DFT results

| crystal | space group | system | theory | remark | result |
|---|---|---|---|---|---|
| SrMg2ZnIn | I4mm | - | r2SCAN | - | minimum Zn–In interatomic distance 2.69 Å; minimum Mg–Zn interatomic distance 2.81 Å; minimum Sr–Zn interatomic distance 3.50 Å |
| ordered In0.6Ga0.4P(100) | C2 | film 18.0 angstroms in thickness | HSE06@PBE | - | surface ionisation energy 4.92 eV |
| Pb3HgTe4 | P-1 | P-1 site ordering | ωB97X | doubtful: it includes the strain energy of another functional's geometry | relative energy vs. C2/m ordering -15.11 meV per atom |
| Sc2Pd2Ge | C2/c | - | r2SCAN | metallic, and in good metals electrons carry most of the heat | Pugh's ductility index (B/G) 2.93; longitudinal wave speed cL 5.01 km/s; sound velocity vT (shear mode) 2.42 km/s; average speed of sound 2.72 km/s; θD 311 K; minimum lattice thermal conductivity 0.81 W m⁻¹ K⁻¹ |
| Ni3Pd3Se8 | R-3m | - | r2SCAN | - | Ni 3d contribution to N(EF) in states per eV per Ni atom 0.76; Pd 4d contribution to N(EF) in states per eV per Pd atom 0.31; Se 4p contribution to N(EF) in states per eV per Se atom 0.48 |
| lanthanum copper oxysulfide (LaCuOS) | P4/nmm | Mg substitutional on La, under the most favorable growth conditions for the defect | r²SCAN with HSE06 band edges | - | defect formation energy with EF halfway between the VBM and CBM 0.26 eV |
| Tl5Ce2Br12 | C2/m | - | r²SCAN+U | - | cell volume per atom 38.9 Å³/atom |
| Ba3Bi2PuO9 | P-3m1 | - | r²SCAN shifted to the HSE06 gap | - | static index of refraction (electronic only) 2.83; high-frequency dielectric constant ε∞ 7.99; 589 nm refractive index 2.68; optical birefringence (λ → ∞) 0.129; birefringence (λ = 589 nm) 0.300; E_onset (direct absorption, α = 1/μm) 1.03 eV |
| AgHg2PO4 | Pbam | - | r2SCAN | - | bulk modulus B0 70 GPa |
| K3Cu(CN)4 | R3c | - | DD-RSH-CAM with spin-orbit coupling | - | calculated Eg^dir − Eg (DD-RSH-CAM) 0.00 eV |
| Mg7Ag12Ga | R3m | - | r2SCAN | - | E_f -0.15 eV per atom |
| La4Ag3Zn | P4/mmm | - | r2SCAN | - | E_f -0.28 eV per atom |